- BiCdSe2I (space group No. 12): r²SCAN+rVV10 I quadrupolar coupling magnitude 390 MHz, highest nuclear quadrupole resonance frequency of iodine 117 MHz